formula & symmetry & system & method & remark & result \\
\hline
Sr2Rh4GeAs3 & P-4m2 & - & DFT-r2SCAN & - & shear modulus 44.6 GPa; Young's modulus 119 GPa; Poisson ratio 0.34; density 7.88 g/cm³; hydrostatic bulk modulus 120 GPa; universal anisotropy index 0.42 \\
CaAu6Sn & P-1 & - & DFT-r2SCAN & - & width of hyperbolic range 0.00 eV; mean interband ε2 from 800 to 2500 nm 51 \\
Ca2Au3GaAl4 & P-4m2 & - & DFT-r2SCAN & - & field gradient Vzz (Ca) 1.39 ×10²¹ V/m²; field gradient's asymmetry (Ca) 0.27; quadrupole coupling size (Ca) 1.37 MHz; highest NQR line (Ca) 0.292 MHz; field gradient Vzz (Ga) -6.56 ×10²¹ V/m²; field gradient's asymmetry (Ga) 0.00 \\
AgCu5 & P4/mmm & +1.5% uniaxial strain along [110], other dimensions held & DFT-r2SCAN & - & mean distance to the nearest neighbour 2.525 Å; shortest distance from Cu to its first shell of neighbours 2.492 Å; longest distance from Cu to its first shell of neighbours 2.759 Å \\
TiP2 (titanium diphosphide) & Pnma & - & r2SCAN + SOC & The undoped crystal's own electrons and holes change the coefficient by 10 μV/K or more up to 10²¹ per cm³ at 300 K, up to 10²¹ at 600 K and up to 10²¹ at 900 K, and the second set's often at heavier doping and lower temperature too. Those values, of which some even have their sign reversed, hang on the overlap, and on giving electrons and holes the same relaxation time. r2SCAN can close a real gap & undoped Seebeck coefficient (a, 600 K) -37 μV/K; undoped Seebeck coefficient (a, 900 K) -47 μV/K \\
La2YZnS5 & Cmc2_1 & - & DFT-r2SCAN & - & resistivity times mean free path along worst axis 244 ×10⁻¹⁶ Ω m² \\
Zr5Zn4 & I4/mmm & - & r2SCAN, from the optical spectrum & - & plasma energy of the free electrons 2.42 eV \\
Sc2BAlN4 & P3m1 & - & DFT-HSE06 & - & calculated band gap 3.7 eV \\